TiO (#189) was studied in r2SCAN+U, where its mean on-site force constant Φ_ii of Ti equals 274 N/m and its mean on-site force constant Φ_ii of O equals 223 N/m.
Within r2SCAN+rVV10, MnGa2TeSe3 (#1) is found to have a mean on-site force constant Φ_ii of Mn of 99 N/m, a mean on-site force constant Φ_ii of Ga of 147 N/m, a mean on-site force constant Φ_ii of Te of 121 N/m and a mean on-site force constant Φ_ii of Se of 124 N/m.
GaMoF6 (#148) was studied in r2SCAN+U, where its mean on-site force constant Φ_ii of Ga equals 365 N/m, its mean on-site force constant Φ_ii of Mo equals 423 N/m and its mean on-site force constant Φ_ii of F equals 146 N/m.
Ge3AsP2 (#12) was studied in r2SCAN+rVV10, where its mean on-site force constant Φ_ii of Ge equals 204 N/m, its mean on-site force constant Φ_ii of As equals 152 N/m and its mean on-site force constant Φ_ii of P equals 167 N/m.
Mg6TiO8 (Fm-3m) was studied in r2SCAN, where its mean on-site force constant Φ_ii of Mg equals 177 N/m, its mean on-site force constant Φ_ii of Ti equals 408 N/m and its mean on-site force constant Φ_ii of O equals 207 N/m.
Within r2SCAN, Fe2Se3 (#12) is found to have a mean on-site force constant Φ_ii of Fe of 71 N/m and a mean on-site force constant Φ_ii of Se of 96 N/m.
Within r2SCAN, Zr4N (#64) is found to have a mean on-site force constant Φ_ii of Zr of 162 N/m and a mean on-site force constant Φ_ii of N of 195 N/m.
Na3OsH7 (P42/mnm) was studied in r2SCAN, where its mean on-site force constant Φ_ii of Na equals 40 N/m, its mean on-site force constant Φ_ii of Os equals 693 N/m and its mean on-site force constant Φ_ii of H equals 96 N/m.
Within r2SCAN+U, CoSc2TiO6 (#146) is found to have a mean on-site force constant Φ_ii of Co of 160 N/m, a mean on-site force constant Φ_ii of Sc of 247 N/m, a mean on-site force constant Φ_ii of Ti of 361 N/m and a mean on-site force constant Φ_ii of O of 196 N/m.
BaNd2O4 (#62) was studied in r2SCAN, where its mean on-site force constant Φ_ii of Ba equals 100 N/m, its mean on-site force constant Φ_ii of Nd equals 210 N/m and its mean on-site force constant Φ_ii of O equals 116 N/m.
Within r2SCAN+U, MnInMoF6 (#163) is found to have a mean on-site force constant Φ_ii of Mn of 160 N/m, a mean on-site force constant Φ_ii of In of 24 N/m, a mean on-site force constant Φ_ii of Mo of 428 N/m and a mean on-site force constant Φ_ii of F of 99 N/m.
tetragonal spinel LiZnNbO4 was studied in r2SCAN, where its mean on-site force constant Φ_ii of Li equals 53 N/m, its mean on-site force constant Φ_ii of Zn equals 163 N/m, its mean on-site force constant Φ_ii of Nb equals 523 N/m and its mean on-site force constant Φ_ii of O equals 220 N/m.
Within r2SCAN, ordered Ga0.75Al0.25N (#215) is found to have a mean on-site force constant Φ_ii of Ga of 305 N/m, a mean on-site force constant Φ_ii of Al of 344 N/m and a mean on-site force constant Φ_ii of N of 319 N/m.
Within r2SCAN+U, Cr(SeO3)F (#2) is found to have a mean on-site force constant Φ_ii of Cr of 358 N/m, a mean on-site force constant Φ_ii of Se of 530 N/m, a mean on-site force constant Φ_ii of O of 249 N/m and a mean on-site force constant Φ_ii of F of 130 N/m.
La3ScO6 (#36) was studied in r2SCAN, where its mean on-site force constant Φ_ii of La equals 196 N/m, its mean on-site force constant Φ_ii of Sc equals 346 N/m and its mean on-site force constant Φ_ii of O equals 135 N/m.
Within r2SCAN, AlB2-type YB2 is found to have a mean on-site force constant Φ_ii of Y of 201 N/m and a mean on-site force constant Φ_ii of B of 174 N/m.
spinel Cu2GeO4 (I41/amd) was studied in r2SCAN, where its mean on-site force constant Φ_ii of Cu equals 231 N/m, its mean on-site force constant Φ_ii of Ge equals 506 N/m and its mean on-site force constant Φ_ii of O equals 243 N/m.
Within r2SCAN+rVV10, TeS2 (C2) is found to have a mean on-site force constant Φ_ii of Te of 103 N/m and a mean on-site force constant Φ_ii of S of 119 N/m.
ordered ZnSnSb1.5As0.5 (#5) was studied in r2SCAN+rVV10, where its mean on-site force constant Φ_ii of Zn equals 94 N/m, its mean on-site force constant Φ_ii of Sn equals 145 N/m, its mean on-site force constant Φ_ii of Sb equals 136 N/m and its mean on-site force constant Φ_ii of As equals 144 N/m.
DyPS4 (#142) was studied in r2SCAN, where its mean on-site force constant Φ_ii of Dy equals 102 N/m, its mean on-site force constant Φ_ii of P equals 399 N/m and its mean on-site force constant Φ_ii of S equals 155 N/m.
LiNO3 (R-3c) was studied in r2SCAN, where its mean on-site force constant Φ_ii of Li equals 40 N/m, its mean on-site force constant Φ_ii of N equals 970 N/m and its mean on-site force constant Φ_ii of O equals 392 N/m.
NaHoS2 (R-3m) was studied in r2SCAN, where its mean on-site force constant Φ_ii of Na equals 33 N/m, its mean on-site force constant Φ_ii of Ho equals 144 N/m and its mean on-site force constant Φ_ii of S equals 104 N/m.
Within r2SCAN, LiSi2B (P42/nmc) is found to have a mean on-site force constant Φ_ii of Li of 43 N/m, a mean on-site force constant Φ_ii of Si of 215 N/m and a mean on-site force constant Φ_ii of B of 240 N/m.
YAgW2O8 (#13) was studied in r2SCAN, where its mean on-site force constant Φ_ii of Ag equals 73 N/m, its mean on-site force constant Φ_ii of Y equals 192 N/m, its mean on-site force constant Φ_ii of W equals 769 N/m and its mean on-site force constant Φ_ii of O equals 250 N/m.